Simulation summary

Ta4CuB in P4/mcc / DFT-r2SCAN / permittivity at 633 nm (ε1): -0.03 / permittivity at 633 nm (ε2): 25
rhombohedral intermetallic Ca2Ag9Sn in R-3m / DFT-r2SCAN / permittivity at 633 nm (ε1): -14 / permittivity at 633 nm (ε2): 15
tetragonal intermetallic Ti3InGa2 in P4/mmm / DFT-r2SCAN / permittivity at 633 nm (ε1): 3.0 / permittivity at 633 nm (ε2): 17
orthorhombic intermetallic Y2CuAg in Amm2 / DFT-r2SCAN / permittivity at 633 nm (ε1): -11 / permittivity at 633 nm (ε2): 11
cubic Pd3HgH (palladium mercury hydride) in Pm-3m / DFT-r2SCAN / permittivity at 633 nm (ε1): -4.9 / permittivity at 633 nm (ε2): 20
cubic intermetallic ZrNiRhIn in F-43m / DFT-r2SCAN / permittivity at 633 nm (ε1): 7.8 / permittivity at 633 nm (ε2): 11
orthorhombic La2GeS5 in Pbam / DFT-r2SCAN / permittivity at 633 nm (ε1): 8.3 / permittivity at 633 nm (ε2): 4.8
SrInSn2 in P4/mmm / DFT-r2SCAN / permittivity at 633 nm (ε1): -0.77 / permittivity at 633 nm (ε2): 28